First-principles data

According to HSE06, delafossite YCuO₂ in R-3m has a calculated smallest valence-to-conduction band separation at the same k-point of 4.02 eV.
At the HSE06 level, Ag1 Al2 Ga1 Sb2 Te2 in P-4m2 shows a calculated smallest valence-to-conduction band separation at the same k-point of 1.22 eV.